DFT results

compound; space group; method; remark; result
CsNaCo4As4; P4/mmm; DFT (r2SCAN); -; "volume of the unit cell (10 atoms) 191.1 Å³; volume per atom 19.11 Å³"
PrTl3; Pm-3m; DFT (PBE); not the ground state; "volume of the conventional unit cell 114.6 Å³; number of formula units Z 1; volume per atom 28.66 Å³"